Calculated properties

[r2SCAN meta-GGA] hexagonal Co3Rh3W2 (P-6m2, hexagonal): normalized volume derivative of the magnetic moment, (V/M)(dM/dV) = 2.23, bulk modulus of elasticity = 263 GPa
[r2SCAN meta-GGA] Fe13Ga3 (Amm2): E_form = -0.08 eV atom⁻¹
[DFT (PBEsol)] cubic LiNi2Si (Fm-3m, cubic): average volume per atom = 10.3 Å3/atom
[r2SCAN meta-GGA] cubic Cu3Ga (Pm-3m, cubic): intraband plasma frequency = 9.16 eV, rms electron group velocity at E_F = 11.9 ×10⁵ m/s, electrical resistivity times electron MFP = 7.06 ×10⁻¹⁶ Ω m²
[r2SCAN meta-GGA] rhombohedral Au4Ca2SrY (R-3m, rhombohedral): electric field gradient V_zz at Sr = 0.33 ×10²¹ V/m², Sr quadrupolar asymmetry parameter η_Q = 0.00, magnitude of the Sr quadrupole coupling constant = 2.46 MHz, max. NQR freq. (Sr) = 0.410 MHz, electric field gradient V_zz at Ca = 0.38 ×10²¹ V/m², Ca quadrupolar asymmetry parameter η_Q = 0.00
[r2SCAN+rVV10 with HSE06 band edges] rhombohedral RbLuSe2(10-11)/tetragonal lanthanum oxychloride (001) heterointerface, fit 2: valence band offset (RbLuSe2 relative to LaOCl) = 2.56 eV, conduction band offset (RbLuSe2 relative to LaOCl) = -0.388 eV
[HSE06 hybrid DFT] monoclinic Br2O2Pb (C2/m, monoclinic): magnitude of the largest O magnetic moment within atomic spheres = 0.57 μ_B
[r2SCAN+rVV10 with HSE06 band edges] monoclinic Cu2SiSe3(010)/cubic silver chloride (110) heterointerface: valence band offset (Cu2SiSe3 relative to AgCl) = 1.78 eV, conduction band offset (Cu2SiSe3 relative to AgCl) = 0.84 eV
[r2SCAN+rVV10] orthorhombic Am(SO4)2·4H2O (Fddd, orthorhombic): E_form = -1.49 eV atom⁻¹
[r2SCAN meta-GGA] TiRuOsSi (F-43m), 99Ru Mössbauer spectrum: Ru isomer shift relative to Ru metal = -0.40 mm/s, e²qQ for Ru = 0.00 mm/s
[r2SCAN meta-GGA] tetragonal AlGeNaO4(211) surface (I-4, tetragonal) (remark: may be polar): E_surf = 1.40 J m⁻²
[r2SCAN meta-GGA] orthorhombic Ga5Ni6Zn (Cmmm, orthorhombic): mean net atomic charge of Ni from Bader analysis = -0.33 e, mean net atomic charge of Zn from Bader analysis = 0.29 e, mean net atomic charge of Ga from Bader analysis = 0.34 e
[r2SCAN meta-GGA] Ag3F2 (I4/mmm): electric field gradient V_zz at F = 0.99 ×10²¹ V/m², F quadrupolar asymmetry parameter η_Q = 0.00
[r2SCAN+U] tavorite-type CoFLiO4S: E_form = -1.95 eV atom⁻¹
[r2SCAN+rVV10] monoclinic Cl8HfZr (C2, monoclinic): max. AOFM for longitudinal acoustic waves = 64.63 10⁻¹⁵ s³/kg, largest Brillouin scattering figure of merit n⁷p²/ρv = 694 10⁻⁹ m² s/kg, pressure dependence of the mean index of refraction d⟨n⟩/dP = 40.23 10⁻³ per GPa, largest stress-optical coefficient = 11.11 per TPa
[r2SCAN+rVV10] tetragonal GaLa2Te (P4/mmm, tetragonal): La 5d projected DOS at the Fermi level (states/eV per La atom) = 0.77, La 4f projected DOS at the Fermi level (states/eV per La atom) = 0.087, Ga 4s projected DOS at the Fermi level (states/eV per Ga atom) = 0.010, Ga 4p projected DOS at the Fermi level (states/eV per Ga atom) = 1.15, Te 5s projected DOS at the Fermi level (states/eV per Te atom) = 0.002, Te 5p projected DOS at the Fermi level (states/eV per Te atom) = 0.044
[r2SCAN+rVV10 with HSE06 band edges] I41/amd In2S3(001) on Pna21 CdP2(100): valence band offset (In2S3 relative to CdP2) = -1.35 eV, conduction band offset (In2S3 relative to CdP2) = -1.54 eV
[HSE06 hybrid DFT] hexagonal BaCdOSe (P63mc, hexagonal): calculated largest E_g near the Fermi energy = 2.595 eV, calculated ε(lowest unoccupied) − ε(highest occupied) = 2.595 eV
[r2SCAN+rVV10] C16H13N3 (P-1): formation energy relative to the convex hull = 202 meV atom⁻¹, E_coh = 5.23 eV atom⁻¹, crystal density = 1.42 g/cc
[r2SCAN meta-GGA] tetragonal FeHf2Pd (P4/mmm, tetragonal): absorptive part of the interband relative permittivity at 0.5 eV = 76, absorptive part of the interband relative permittivity at 0.75 eV = 54, absorptive part of the interband relative permittivity at 1 eV = 31, absorptive part of the interband relative permittivity at 1.25 eV = 20, absorptive part of the interband relative permittivity at 1.5 eV = 17, absorptive part of the interband relative permittivity at 2 eV = 15
[r2SCAN meta-GGA] YZr2Zn9 (R-3m): mean net atomic charge of Y from Bader analysis = 1.61 e, mean net atomic charge of Zr from Bader analysis = 1.20 e, mean net atomic charge of Zn from Bader analysis = -0.45 e
[r2SCAN+rVV10 with HSE06 band edges] tin selenide (010) [Cmcm]/cubic barium stannate (110) heterointerface, fit 3: valence band offset (SnSe relative to BaSnO3) = 3.07 eV, conduction band offset (SnSe relative to BaSnO3) = 0.970 eV
[HSE06 hybrid DFT] monoclinic Ag2Te4Tl2U (C2/m, monoclinic): calculated E_g = 1.33 eV
[r2SCAN meta-GGA] orthorhombic LaO3 (Cmcm, orthorhombic) (remark: the magnetic order is undecided): net spin moment = 0.00 μ_B/atom
[r2SCAN meta-GGA] rhombohedral BaFNSr (R3m, rhombohedral): vibrational Helmholtz free energy at 50 K = 33 meV atom⁻¹, vibrational Helmholtz free energy at 100 K = 28 meV atom⁻¹, vibrational Helmholtz free energy at 200 K = 9 meV atom⁻¹, vibrational Helmholtz free energy at 298 K = -21 meV atom⁻¹, vibrational Helmholtz free energy at 600 K = -155 meV atom⁻¹, vibrational Helmholtz free energy at 1000 K = -392 meV atom⁻¹
[r2SCAN+U] LiVO2 (C2/m), at 600 K: lattice thermal conductivity along the a axis = 6.1 W m⁻¹ K⁻¹, κ_L along b = 6.2 W m⁻¹ K⁻¹, LTC along the c-axis = 3.4 W m⁻¹ K⁻¹
[DFT (PBEsol)] tetragonal AlCu2InSe4 (I-4, tetragonal) (remark: without LO-TO splitting): top zone-centre optical mode = 338 cm^-1
[r2SCAN+U] cubic Ba2FeO6Sr (Fm-3m, cubic): average volume per atom = 14.9 Å3/atom
[r2SCAN meta-GGA] monoclinic P2S7Zn2 (C2, monoclinic): frequency of the strongest IR mode = 593 cm^-1, intensity of the strongest infrared line = 1036 km/mol, total integrated IR intensity = 3920 km/mol, highest LO frequency of the IR-active modes = 629 cm^-1
[r2SCAN+rVV10] triclinic Ag3CuRa2S8Sn2 (P1, triclinic): mean net atomic charge of Ag from Bader analysis = 0.36 e, mean net atomic charge of Ra from Bader analysis = 1.57 e, mean net atomic charge of Cu from Bader analysis = 0.46 e, mean net atomic charge of Sn from Bader analysis = 1.58 e, mean net atomic charge of S from Bader analysis = -0.98 e
[r2SCAN meta-GGA] hexagonal Al12Pt7Sc2 (P-6, hexagonal): reflectance at a wavelength of 450 nm = 54 %, reflectance at a wavelength of 550 nm = 58 %, reflectance at a wavelength of 633 nm = 60 %, reflectance at a wavelength of 650 nm = 61 %
[HSE06+SOC] Hf2SeS3 (P-3m1), electrons: thermoelectric power at 600 K and a carrier density of 1e+18 cm⁻³ = -572 μV/K, thermoelectric power at 600 K and a carrier density of 1e+19 cm⁻³ = -378 μV/K, thermoelectric power at 600 K and a carrier density of 1e+20 cm⁻³ = -214 μV/K, thermoelectric power at 600 K and a carrier density of 1e+21 cm⁻³ = -129 μV/K